First-principles data

Formula & Symmetry & System & lab value & Functional & Result \\
\hline
MgGeP2 & I-42d & holes & - & HSE06+SOC & 900 K Seebeck coefficient when doped to 1e+18 carriers per cubic centimeter 684 μV/K; 900 K Seebeck coefficient when doped to 1e+19 carriers per cubic centimeter 488 μV/K; 900 K Seebeck coefficient when doped to 1e+20 carriers per cubic centimeter 300 μV/K; 900 K Seebeck coefficient when doped to 1e+21 carriers per cubic centimeter 145 μV/K \\
tricalcium aluminate & I4/mmm, #139 & - & - & r2SCAN & theoretical band-gap energy 3.21 eV \\
chalcopyrite zinc silicon phosphide & - & - & density = 3.39 g/cm³ (X-ray) & r2SCAN & crystallographic density D_x 3.41 g/cm³; energy relative to competing phases -156 meV/atom; energy of cohesion 3.63 eV per atom \\
CoRu & Pmma, #51 & - & - & r2SCAN & logarithmic volume derivative of the magnetic moment 2.53; K 249 GPa \\
Ge2VBr6 & C2/m, #12 & - & - & r2SCAN+U+rVV10 shifted to the HSE06 gap & refractive index at 589 nm in a direction 33° from the a axis 2.32; refractive index n along [010] at λ = 589 nm 2.43; n at 589 nm along the indicatrix axis 45° from the crystallographic c axis 2.44 \\
rock-salt cadmium sulfide & Fm-3m, #225 & point defect Ag(Cd), in the growth limit that most favours this defect & - & r2SCAN with HSE06 band edges & formation energy (charge -1, Fermi level at VBM) 1.28 eV \\
PbWF5 & C2/c, #15 & - & - & r2SCAN+U & volume 17.7 Å^3/atom \\
W2MoRh & R-3m & - & - & r2SCAN & D(E) averaged from about 0.2 eV below to about 0.2 eV above E_F 1.052 states/eV per atom; mean Fermi velocity ⟨v_F⟩ 4.065 10⁵ m/s \\
In6MoO12 & R-3, #148 & point defect O(i), in the growth limit that most favours this defect & - & r2SCAN with HSE06 band edges & energy of defect formation with the Fermi level at the gap centre 2.72 eV \\
CaIn2Bi3 & C2/c & - & - & r2SCAN+rVV10 & Ca 3d contribution to N(E_F) in states per eV per Ca atom 0.24; In 5s contribution to N(E_F) in states per eV per In atom 0.14; In 5p contribution to N(E_F) in states per eV per In atom 0.23; Bi 6s contribution to N(E_F) in states per eV per Bi atom 0.031; Bi 6p contribution to N(E_F) in states per eV per Bi atom 0.48 \\
Ba3Nb2VO9 & P-3m1, #164 & at T = 600 K & - & r2SCAN+U & frequency below which phonons contribute 50% of κ_L 62 1/cm; frequency below which phonons contribute 90% of κ_L 277 1/cm \\
CaZnOS & P63mc & (11-20) surface & - & r2SCAN & γ_surf 0.83 J/m² \\
CuSi2N3 & Cmc21, #36 & - & - & r2SCAN+rVV10 & volume 9.8 Å^3/atom \\
Sn(PO4)F & Pnma & - & - & r2SCAN shifted to the HSE06 gap & long-wavelength refractive index 1.62; ion-clamped dielectric constant 2.63; refractive index at a wavelength of 589 nm 1.64; birefringence Δn at long wavelengths 0.051; Δn(589 nm) 0.056; Abbe number V_d 64 \\
PbFCl-type NdSeF & - & - & - & r2SCAN & energy separation between the two highest valence bands 0.00 eV \\
Ge0.633Sn0.367 & Fd-3m & random alloy & - & HSE06 & bandgap calculated with spin–orbit coupling (SOC) 0.00 eV; theoretical band gap bowing parameter 2.02 eV \\